Calculations on C13H13Cl2NO (P2_1) with r2SCAN+rVV10 shifted to the HSE06 gap yield an onset of direct absorption at 1 per μm of 4.78 eV, a computed onset above band gap of 0.06 eV, an onset of direct absorption at 10 per μm of 4.84 eV, a direct absorption at 589 nm of 0.00 per μm and an efficiency of an ideal solar cell 0.5 μm thick by direct absorption of 0.0 %. With r2SCAN+U shifted to the HSE06 gap, we obtain for BiFe2GaO6 (C2/c) an onset of direct absorption at 1 per μm of 3.68 eV, a computed onset above band gap of 0.24 eV, an onset of direct absorption at 10 per μm of 4.06 eV, a direct absorption at 589 nm of 0.00 per μm and an efficiency of an ideal solar cell 0.5 μm thick by direct absorption of 0.7 %. With r2SCAN shifted to the HSE06 gap, we obtain for PdCuP2O7 (C2) an onset of direct absorption at 1 per μm of 3.31 eV, a computed onset above band gap of 0.07 eV, an onset of direct absorption at 10 per μm of 3.91 eV, a direct absorption at 589 nm of 0.00 per μm and an efficiency of an ideal solar cell 0.5 μm thick by direct absorption of 2.0 %. Calculations on La3CuSiS7 (P63) with r2SCAN shifted to the HSE06 gap yield an onset of direct absorption at 1 per μm of 3.02 eV, a computed onset above band gap of 0.35 eV, an onset of direct absorption at 10 per μm of 3.51 eV, a direct absorption at 589 nm of 0.00 per μm and an efficiency of an ideal solar cell 0.5 μm thick by direct absorption of 3.8 %. Calculations on C12H32Er2O22 (P-1) with r2SCAN+rVV10 shifted to the HSE06 gap (remark: 4f levels left out) yield an onset of direct absorption at 1 per μm of 7.16 eV, a computed onset above band gap of 0.18 eV, an onset of direct absorption at 10 per μm of 7.51 eV, a direct absorption at 589 nm of 0.00 per μm and an efficiency of an ideal solar cell 0.5 μm thick by direct absorption of 0.0 %. With r2SCAN+rVV10 shifted to the HSE06 gap, we obtain for C10H10N12NiO2 (P2_1/c) an onset of direct absorption at 1 per μm of 4.24 eV, a computed onset above band gap of 0.48 eV, an onset of direct absorption at 10 per μm of 4.88 eV, a direct absorption at 589 nm of 0.00 per μm and an efficiency of an ideal solar cell 0.5 μm thick by direct absorption of 0.1 %. Calculations on TiTlCs2OF5 (I4mm) with r2SCAN shifted to the HSE06 gap yield an onset of direct absorption at 1 per μm of 5.83 eV, a computed onset above band gap of 0.75 eV, an onset of direct absorption at 10 per μm of 6.59 eV, a direct absorption at 589 nm of 0.00 per μm and an efficiency of an ideal solar cell 0.5 μm thick by direct absorption of 0.0 %. With r2SCAN+U+rVV10 shifted to the HSE06 gap, we obtain for MnCu2I4 (P-42m) an onset of direct absorption at 1 per μm of 3.28 eV, a computed onset above band gap of 0.03 eV, an onset of direct absorption at 10 per μm of 3.74 eV, a direct absorption at 589 nm of 0.00 per μm and an efficiency of an ideal solar cell 0.5 μm thick by direct absorption of 2.3 %. With r2SCAN+U shifted to the HSE06 gap, we obtain for NiSbAsO6 (P-31c) an onset of direct absorption at 1 per μm of 4.42 eV, a computed onset above band gap of 0.43 eV, an onset of direct absorption at 10 per μm of 5.24 eV, a direct absorption at 589 nm of 0.00 per μm and an efficiency of an ideal solar cell 0.5 μm thick by direct absorption of 0.0 %. Calculations on Cs3CaCd2F9 (P-3m1) with r2SCAN shifted to the HSE06 gap yield an onset of direct absorption at 1 per μm of 7.12 eV, a computed onset above band gap of 0.55 eV, an onset of direct absorption at 10 per μm of 7.73 eV, a direct absorption at 589 nm of 0.00 per μm and an efficiency of an ideal solar cell 0.5 μm thick by direct absorption of 0.0 %. Calculations on CsOH·3H2O (P21/c) with r2SCAN+rVV10 shifted to the HSE06 gap yield an onset of direct absorption at 1 per μm of 6.83 eV, a computed onset above band gap of 0.32 eV, an onset of direct absorption at 10 per μm of 7.85 eV, a direct absorption at 589 nm of 0.00 per μm and an efficiency of an ideal solar cell 0.5 μm thick by direct absorption of 0.0 %. Calculations on AuAsO4 (I-4) with r2SCAN shifted to the HSE06 gap yield an onset of direct absorption at 1 per μm of 3.92 eV, a computed onset above band gap of 0.19 eV, an onset of direct absorption at 10 per μm of 3.92 eV, a direct absorption at 589 nm of 0.00 per μm and an efficiency of an ideal solar cell 0.5 μm thick by direct absorption of 0.1 %. Calculations on C12H16K2MgN12O16 (C2/m) with r2SCAN+rVV10 shifted to the HSE06 gap yield an onset of direct absorption at 1 per μm of 6.34 eV, a computed onset above band gap of 0.21 eV, an onset of direct absorption at 10 per μm of 6.47 eV, a direct absorption at 589 nm of 0.00 per μm and an efficiency of an ideal solar cell 0.5 μm thick by direct absorption of 0.0 %. Calculations on SnMgO3 (Pnma) with r2SCAN shifted to the HSE06 gap yield an onset of direct absorption at 1 per μm of 4.09 eV, a computed onset above band gap of 0.10 eV, an onset of direct absorption at 10 per μm of 4.96 eV, a direct absorption at 589 nm of 0.00 per μm and an efficiency of an ideal solar cell 0.5 μm thick by direct absorption of 0.0 %. With r2SCAN shifted to the HSE06 gap, we obtain for Hf2ON2 (P1) an onset of direct absorption at 1 per μm of 3.68 eV, a computed onset above band gap of 0.63 eV, an onset of direct absorption at 10 per μm of 4.19 eV, a direct absorption at 589 nm of 0.00 per μm and an efficiency of an ideal solar cell 0.5 μm thick by direct absorption of 1.3 %. With r2SCAN shifted to the HSE06 gap, we obtain for Ti3MgLa2Ba2O12 (R-3m) an onset of direct absorption at 1 per μm of 4.05 eV, a computed onset above band gap of 0.12 eV, an onset of direct absorption at 10 per μm of 4.37 eV, a direct absorption at 589 nm of 0.00 per μm and an efficiency of an ideal solar cell 0.5 μm thick by direct absorption of 0.0 %. Calculations on Ca2Te2O7 (Cm) with r2SCAN shifted to the HSE06 gap yield an onset of direct absorption at 1 per μm of 4.61 eV, a computed onset above band gap of 0.24 eV, an onset of direct absorption at 10 per μm of 4.68 eV, a direct absorption at 589 nm of 0.00 per μm and an efficiency of an ideal solar cell 0.5 μm thick by direct absorption of 0.0 %. With r2SCAN+rVV10 shifted to the HSE06 gap, we obtain for Al2InNaBr8 (P-3m1) an onset of direct absorption at 1 per μm of 4.69 eV, a computed onset above band gap of 0.44 eV, an onset of direct absorption at 10 per μm of 4.83 eV, a direct absorption at 589 nm of 0.00 per μm and an efficiency of an ideal solar cell 0.5 μm thick by direct absorption of 0.0 %. Calculations on Ba2BO3I (P-3m1) with r2SCAN shifted to the HSE06 gap yield an onset of direct absorption at 1 per μm of 5.88 eV, a computed onset above band gap of 0.66 eV, an onset of direct absorption at 10 per μm of 6.25 eV, a direct absorption at 589 nm of 0.00 per μm and an efficiency of an ideal solar cell 0.5 μm thick by direct absorption of 0.0 %. With r2SCAN+U shifted to the HSE06 gap, we obtain for NiRb3F7 (P4/mbm) an onset of direct absorption at 1 per μm of 2.91 eV, a computed onset above band gap of 0.05 eV, an onset of direct absorption at 10 per μm of 4.76 eV, a direct absorption at 589 nm of 0.00 per μm and an efficiency of an ideal solar cell 0.5 μm thick by direct absorption of 2.8 %. Calculations on VMgY2O6 (R-3) with r2SCAN+U shifted to the HSE06 gap yield an onset of direct absorption at 1 per μm of 2.92 eV, a computed onset above band gap of 0.14 eV, an onset of direct absorption at 10 per μm of 2.93 eV, a direct absorption at 589 nm of 0.00 per μm and an efficiency of an ideal solar cell 0.5 μm thick by direct absorption of 3.1 %. With r2SCAN+rVV10 shifted to the HSE06 gap, we obtain for C14H10Cl2N2 (P2_1/c) an onset of direct absorption at 1 per μm of 3.21 eV, a computed onset above band gap of 0.16 eV, an onset of direct absorption at 10 per μm of 3.21 eV, a direct absorption at 589 nm of 0.00 per μm and an efficiency of an ideal solar cell 0.5 μm thick by direct absorption of 2.4 %. With r2SCAN+U shifted to the HSE06 gap, we obtain for SrMg30NiO32 (P4/mmm) an onset of direct absorption at 1 per μm of 6.05 eV, a computed onset above band gap of 0.49 eV, an onset of direct absorption at 10 per μm of 6.74 eV, a direct absorption at 589 nm of 0.00 per μm and an efficiency of an ideal solar cell 0.5 μm thick by direct absorption of 0.0 %. Calculations on InCdDyCl6 (P-31c) with r2SCAN+rVV10 shifted to the HSE06 gap (remark: 4f levels left out) yield an onset of direct absorption at 1 per μm of 3.96 eV, a computed onset above band gap of 0.19 eV, an onset of direct absorption at 10 per μm of 4.76 eV, a direct absorption at 589 nm of 0.00 per μm and an efficiency of an ideal solar cell 0.5 μm thick by direct absorption of 0.2 %.